Calculated properties

orthorhombic BaCuS₂ScSe (space group No. 63) was studied in r²SCAN, where its electron effective mass equals 0.81 m_e.
triclinic C₅H₁₁Cl₂O₃V (space group No. 2) was studied in r2SCAN+rVV10, where its electron effective mass equals 11.00 m_e.
Within r²SCAN, orthorhombic AlF₄Rb (space group No. 59) is found to have an electron effective mass of 0.50 m_e.
monoclinic GdO₆RuSr₂ (space group No. 12) was studied in r²SCAN, where its electron effective mass equals 0.82 m_e.
Within HSE06, monoclinic Ba₃MoO₆ (space group No. 12) (+2.25% shear strain between [100] and [010]) is found to have an electron effective mass of 0.80 m_e.
Within r2SCAN+rVV10, rhombohedral BeCs₂Rb₂Sb₂ (space group No. 166) is found to have an electron effective mass of 0.36 m_e.
Within PBEsol, K2NaAuO (space group P4/mmm) is found to have an electron effective mass of 0.33 m_e.
monoclinic FeMnNb₄O₁₂ (space group No. 4) was studied in r2SCAN+U, where its electron effective mass equals 14.00 m_e.
monoclinic Ac₂Se₆SmTl₃ (space group No. 12) was studied in r2SCAN+rVV10, where its electron effective mass equals 0.85 m_e.
Within r2SCAN+rVV10, CsCuZrSe3 (space group Cmcm) is found to have an electron effective mass of 0.70 m_e.
tetragonal Ba₂F₅Fr (space group No. 139) was studied in MS0, where its electron effective mass equals 0.47 m_e.
BaTiAs2O8 (space group P-3) was studied in r2SCAN+rVV10 (remark: doubtful), where its electron effective mass equals 2.38 m_e.
rhombohedral Ba₃O₉Rh₂ (space group No. 167) was studied in r²SCAN, where its electron effective mass equals 13.00 m_e.
orthorhombic Ba₂GeSe₄ (space group No. 40) was studied in optB88-vdW, where its electron effective mass equals 0.50 m_e.
Within r2SCAN+U, trigonal BaNbO₆U (space group No. 163) is found to have an electron effective mass of 7.80 m_e.
orthorhombic InLa₃Se₆ (space group No. 36) was studied in r2SCAN+rVV10, where its electron effective mass equals 0.97 m_e.
orthorhombic GaN₅Sc₄ (space group No. 44) was studied in mBEEF (remark: doubtful), where its electron effective mass equals 0.99 m_e.
trigonal Cl₆CuNaZr (space group No. 163) was studied in r2SCAN+rVV10, where its electron effective mass equals 9.30 m_e.
Within r²SCAN, monoclinic O₃SeZn (space group No. 14) is found to have an electron effective mass of 1.10 m_e.
Within r2SCAN+rVV10, monoclinic AcRb₂S₄Sc (space group No. 10) is found to have an electron effective mass of 0.78 m_e.
monoclinic C₁₆H₃₆Ag₂N₄O₅ (space group No. 5) was studied in r2SCAN+rVV10, where its electron effective mass equals 1.90 m_e.
monoclinic BK₃P₂ (space group No. 15) was studied in PBEsol (remark: doubtful), where its electron effective mass equals 0.74 m_e.
Within r2SCAN+U, SrFe2(PO4)2·2H2O (space group C2/m) is found to have an electron effective mass of 33.00 m_e.
monoclinic C₆H₁₆I₂N₂Pd (space group No. 15) (at 1 GPa) was studied in HSE06, where its electron effective mass equals 1.06 m_e.
Within r2SCAN+rVV10, Ag2PuBr8 (space group C2/m) is found to have an electron effective mass of 12.00 m_e.
monoclinic Se₄TeZr (space group No. 10) was studied in r2SCAN+rVV10, where its electron effective mass equals 0.42 m_e.
Within r2SCAN+rVV10, triclinic C₁₂H₁₈CdN₁₀O₁₀P₂ (space group No. 2) is found to have an electron effective mass of 10.00 m_e.
monoclinic N₂SSe₂Y₄ (space group No. 12) was studied in r²SCAN, where its electron effective mass equals 0.98 m_e.
Li2CaPbCl6 (space group R3) (-1.5% uniaxial strain along [0001]) was studied in PBEsol, where its electron effective mass equals 1.05 m_e.
monoclinic C₇H₅FO₂ (space group No. 4) was studied in MS-PBEl (remark: doubtful), where its electron effective mass equals 4.41 m_e.
Within HLE17, monoclinic GeO₆SnTi₂ (space group No. 6) (remark: doubtful) is found to have an electron effective mass of 2.52 m_e.
monoclinic Pb₃SSeTe (space group No. 12) (+2.4% biaxial strain in the (100) plane) was studied in r²SCAN, where its electron effective mass equals 0.16 m_e.